DFT results

Formula & Space group & Method & Result \\
\hline
Gd$_{2}$FeI$_{2}$ & P$\bar{3}$m1, No. 164 & r2SCAN+rVV10 & cell volume V (Z = 1) 156.3 Å³; volume per atom 31.27 Å³ \\
NbCo2Sn & Fm-3m & HSE06 & unit-cell volume (16 atoms) 235.2 Å³ \\
AlBNP & P$\bar{6}$m2, No. 187 & PBE+D3(BJ) & cell volume 56.33 Å³; number of formula units Z 1 \\
CsRbI2 & R-3m & PBE & volume of the unit cell (hexagonal axes, 12 atoms) 676.2 Å³; volume per atom 56.35 Å³ \\